[GW (G0W0@r²SCAN)] tetragonal Cu2GaAlTe4 [I-42m]: quasiparticle weight at the valence band maximum = 0.73, spectral weight of the quasiparticle peak at the CBM = 0.76
[GW (G0W0@r²SCAN)] kesterite-type copper zinc silicon selenide: quasiparticle weight at the valence band maximum = 0.72, spectral weight of the quasiparticle peak at the CBM = 0.79
[GW (G0W0@r²SCAN)] monoclinic LiLa2TaO6 [P21/c]: quasiparticle weight at the valence band maximum = 0.77, spectral weight of the quasiparticle peak at the CBM = 0.81
[GW (G0W0@HSE06)] monoclinic Nb3O5 [Cc]: quasiparticle weight at the valence band maximum = 0.74, spectral weight of the quasiparticle peak at the CBM = 0.75